With r²SCAN+rVV10, we obtain for a film of Ni₃S₂(101̄1) [R32] on ThS₂(100) [Pnma] a shortest interatomic distance across the interface of 2.22 Å and an interface dipole barrier of -0.440 eV.

Calculations on R-3m YOF(0001) on Fd-3m Si(100), fit 3 with r²SCAN+rVV10 yield a shortest interatomic distance across the interface of 1.74 Å and an interface dipole barrier of -1.71 eV.

Calculations on a film of V(110) [Im3̄m] on Mg₂SiO₄(100) [Pnma] with r²SCAN+rVV10 yield a shortest interatomic distance across the interface of 2.14 Å and an interface dipole barrier of 3.02 eV.

With r²SCAN+rVV10, we obtain for a film of Cu(100) [Fm3̄m] on MnF₂(100) [P4₂/mnm] a shortest interatomic distance across the interface of 2.07 Å and an interface dipole barrier of -0.860 eV.

Calculations on a film of CuS₂(100) [Pa3̄] on CaB₂O₄(001) [Pbcn] with r²SCAN+rVV10 yield a shortest interatomic distance across the interface of 2.15 Å and an interface dipole barrier of 0.43 eV.

Calculations on a film of ZrW₂(100) [Fd3̄m] on Cu₂HgGeS₄(001) [I4̄2m] with r²SCAN+rVV10 yield a shortest interatomic distance across the interface of 2.38 Å and an interface dipole barrier of -1.41 eV.

With r²SCAN+rVV10, we obtain for a film of Al(110) [Fm3̄m] on Sc₂O₃(110) [Ia3̄] a shortest interatomic distance across the interface of 1.82 Å and an interface dipole barrier of 2.27 eV.

Calculations on a film of CoGa(110) [Pm3̄m] on Ag₂O(110) [Pn3̄m] with r²SCAN+rVV10 yield a shortest interatomic distance across the interface of 1.89 Å and an interface dipole barrier of 0.494 eV.

With r²SCAN+rVV10, we obtain for a film of Re(0001) [P6₃/mmc] on ZrO₂(110) [Pca2₁] a shortest interatomic distance across the interface of 2.09 Å and an interface dipole barrier of 1.71 eV.

Calculations on a film of CuRhO₂(101̄4) [R3̄m] on SnO₂(110) [P4₂/mnm] with r²SCAN+rVV10 yield a shortest interatomic distance across the interface of 1.85 Å.

Calculations on a film of Al(110) [Fm3̄m] on AgAlS₂(101) [I4̄2d] with r²SCAN+rVV10 yield a shortest interatomic distance across the interface of 2.29 Å and an interface dipole barrier of -0.67 eV.

Calculations on I4/mcm Mo5Si3(101) on R-3m Ba3P2O8(0001) with r²SCAN+rVV10 yield a shortest interatomic distance across the interface of 2.08 Å and an interface dipole barrier of 3.29 eV.